DFT results

Formula; Space group; Theory; Result
intermetallic Ag3Ir; Pm-3m, cubic; PBE; "volume of the unit cell 67.04 Å³; number of atoms in the cell 4"
tungsten sulfide W26S53; Cm, monoclinic; r²SCAN+D4; "volume of the unit cell 3026 Å³; number of atoms in the cell 158; volume per atom 19.15 Å³"
K3SbBr6; R-3; r²SCAN+rVV10; "volume of the unit cell (hexagonal axes) 1112 Å³; number of atoms in the cell 30"
intermetallic LaBi; Fm-3m, cubic; r2SCAN; "volume of the unit cell (Z = 4) 294.9 Å³; volume per atom 36.87 Å³"
Sr5SbP2O12; P2/m, monoclinic; PBEsol; volume of the unit cell (20 atoms) 248.8 Å³
Zr3Hf3As3P2N; Cm, monoclinic; r²SCAN+SOC; "volume of the unit cell 430.4 Å³; number of atoms in the cell 24"
zinc-blende AlN; -; r²SCAN+rVV10; "volume of the unit cell (8 atoms) 83.20 Å³; volume per atom 10.40 Å³"
lithium magnesium rhodium silicide LiMgRhSi; F-43m, cubic; r2SCAN; volume of the unit cell (Z = 4) 217.1 Å³